Nb2W2Mo (space group Cm) by PET-OMat-S (machine-learned potential) -> volume of the unit cell 168.2 Å³, number of formula units Z 2
LaLiOSe (space group P4/nmm) by r2SCAN+D3(BJ) -> volume of the unit cell 149.1 Å³, number of atoms in the cell 8, volume per atom 18.64 Å³
GdV6Pb2Sn4 (space group P6/mmm) by PBE+U -> cell volume (Z = 1) 250.4 Å³
Cd3GaSb3 (space group C2221) by r2SCAN+rVV10 -> cell volume 820.4 Å³, number of formula units Z 4